- Ba2Au7Zn (P-4m2): r2SCAN DOS(E$_F$) 0.32 per eV per atom
- InCo$_2$Ti$_3$ (No. 123): r2SCAN real dielectric function ε$_1$(633 nm) 9.7, imaginary part of the dielectric function at 633 nm 19
- CdAg$_4$Si$_2$S$_7$ (No. 9): r2SCAN dimensionless Fröhlich coupling strength for electrons 0.759, stabilisation energy of the electron polaron 20 meV, electron-polaron mass m$_{pol}$ 0.27 m0, Fröhlich polaron coupling constant for holes 1.84, polaron binding energy for holes 50 meV, m$_{pol}$ (holes) 1.9 m0
- Cr$_2$YbSi$_2$ (No. 139): r2SCAN unscreened Drude plasma energy 3.19 eV, minimum unscreened plasma energy over polarizations 2.53 eV, lowest plasmon excitation energy 16.99 eV, solar-weighted absorptance of an optically thick sample 51 %, visible light transmittance of a 10 nm film 26 %, width of the energy range where the principal components of Re ε differ in sign 0.00 eV
- Pd$_2$IrTi$_3$ (No. 123): r2SCAN DOS(E$_F$) 0.92 per eV per atom
- Cs2KGeBr5 (Cmc21): r2SCAN+rVV10 Cs 5p electron count per atom (filled states) 6.0, VBM-referenced center of mass of the occupied Cs 5p partial DOS -7.55 eV, K 3p electron count per atom (filled states) 6.0, VBM-referenced center of mass of the occupied K 3p partial DOS -13.06 eV, Ge 4s electron count per atom (filled states) 1.9, VBM-referenced center of mass of the occupied Ge 4s partial DOS -6.51 eV
- CuRh$_9$Fe$_2$ (No. 123): r2SCAN mean atoms-in-molecules (AIM) charge on Fe 0.80 e, mean atoms-in-molecules (AIM) charge on Rh -0.21 e, mean atoms-in-molecules (AIM) charge on Cu 0.26 e
- BiMg$_5$Sb$_2$ (No. 71): r2SCAN+rVV10 unscreened Drude plasma energy 3.03 eV, minimum unscreened plasma energy over polarizations 2.65 eV, lowest plasmon excitation energy 13.59 eV, solar-weighted absorptance of an optically thick sample 53 %, visible light transmittance of a 10 nm film 28 %, width of the energy range where the principal components of Re ε differ in sign 0.00 eV